compound, symmetry, case, functional, remark, result
matlockite-type BiOCl(001) surface, -, -, r²SCAN+rVV10, -, surface energy 0.22 J/m²
CuInS2(110)/ZnSe(110) stack, -, -, r²SCAN+rVV10, -, work of separation 1.16 J/m²; shortest interatomic distance across the interface 2.32 Å; interfacial dipole energy 0.0178 eV
triclinic CuMn2As2O8, P-1, -, HSE, -, net magnetic moment μ 0.85 μ_B/atom
monoclinic K2CaHfSe4, P2/m, -, r²SCAN+rVV10, -, Hf–Se nearest-neighbor distance 2.66 Å; Ca–Se nearest-neighbor distance 2.90 Å; K–Se nearest-neighbor distance 3.16 Å
LaAcO2(O2), Cm, -, r²SCAN, -, first-order pressure coefficient of the electronic gap 21.0 meV/GPa; theoretical dE_g/d ln V -2.51 eV; theoretical hydrostatic deformation potential of the lowest direct gap (dE/d ln V) -2.62 eV; bulk modulus B 119 GPa
InGaN2, I-42d, -, r²SCAN+rVV10, -, modulus of rigidity 78 GPa; Young's modulus of elasticity 203 GPa
rhombohedral Cr9Ru4, R-3m, -, r²SCAN, -, Fermi-level DOS projected onto Cr 3d orbitals (per eV per Cr atom) 0.73; Fermi-level DOS projected onto Ru 4d orbitals (per eV per Ru atom) 0.69
tetragonal BSi2P, I-42d, at 12 GPa, LDA, doubtful: the gap is so narrow that the bands may be crossed or inverted, "theoretical direct gap Eg,dir 0.129 eV"
orthorhombic HfS2, Pca21, -, HSE, -, mean atomic volume 19.5 Å³/atom
CuPt-ordered Ga0.5Al0.5As, -, -, r²SCAN+rVV10, -, mean atomic volume 22.6 Å³/atom
GdAuSnTe3, Cmcm, -, r²SCAN+rVV10, -, energy above the convex hull 60 meV atom⁻¹; atomisation energy per atom 3.92 eV atom⁻¹; mass per unit volume 8.17 g/cm³; formation energy E_f calculated with spin–orbit coupling (SOC) -0.729 eV atom⁻¹
monoclinic Sr4GeI4, C2/m, -, r²SCAN+rVV10, -, energy above the convex hull 0.0 meV atom⁻¹; atomisation energy per atom 3.54 eV atom⁻¹; mass per unit volume 4.28 g/cm³; formation energy E_f calculated with spin–orbit coupling (SOC) -1.562 eV atom⁻¹
trigonal Co2NiAl3(11-20) surface, P3m1, 5.4 Å thick layer, HISS, -, density of states within about 0.2 eV of the Fermi energy 0.313 states/eV per atom; near-EF spin polarization 23.85 %; largest local spin magnetic moment μ_spin 1.950 μ_B
PbO/In2Se3-down heterobilayer, -, -, r²SCAN+rVV10 with HSE06 band edges, this method failed a lab check: barrier for holes, hole barrier from In2Se3-down into PbO -0.0213 eV
orthorhombic Ca3IrSi3, Cmcm, -, r²SCAN, -, imaginary part of the interband dielectric function averaged over 800–2500 nm 14.5; average 700–1350 nm optical absorption per particle volume for a small spherical nanoparticle in water 5.8 μm² per μm³; average 400–700 nm optical absorption per particle volume for a small spherical nanoparticle in water 17.4 μm² per μm³
monoclinic Rb2Cu3PaCl12, C2/m, -, r²SCAN+U+rVV10, -, spin polarization at the Fermi level -26 %
hexagonal CaIr6Si4, P-6m2, -, r²SCAN, -, modulus of rigidity 111 GPa; Young's modulus of elasticity 291 GPa; Poisson ratio 0.30; mass per unit volume 13.4 g/cm³; bulk modulus B 247 GPa; Ranganathan–Ostoja-Starzewski anisotropy index 0.02
Pt5AgZn6, Cmmm, -, r²SCAN, -, Im ε_inter at ħω = 0.5 eV 33; Im ε_inter at ħω = 0.75 eV 21; Im ε_inter at ħω = 1 eV 20; Im ε_inter at ħω = 1.25 eV 17; Im ε_inter at ħω = 1.5 eV 13; Im ε_inter at ħω = 2 eV 11
Al2BP3, P3m1, +1% uniaxial strain along [0001], HSE, -, theoretical band-gap energy 1.76 eV
orthorhombic Nb2Co7, Fmmm, -, r²SCAN with spin–orbit coupling, -, Nb orbital moment for magnetization along the b axis -0.007 μ_B; μ_orb of Nb (spins ∥ c) -0.014 μ_B
orthorhombic YScPt4Si2, Amm2, -, r²SCAN, -, L* (CIELAB colour) 75; a* (CIELAB colour) -1; b* -1; chroma (C*ab) 1
Cu2Cr3HfSe8, R-3m, -, r²SCAN, -, maximum ρλ over the transport axes 45.2 ×10⁻¹⁶ Ω m²; transport spin polarization 30 %
ZnGaMoO4, R3m, -, r²SCAN+U, -, E_form -1.96 eV atom⁻¹
orthorhombic BaLaAgTe2S, Cmcm, 600 K, r²SCAN+rVV10, -, "lattice thermal conductivity along the a axis within a single 100 nm grain 0.94 W/(m·K); single-grain lattice thermal conductivity κl (b axis, 100 nm grain) 0.62 W/(m·K); κL along c in a single 100 nm grain 0.86 W/(m·K)"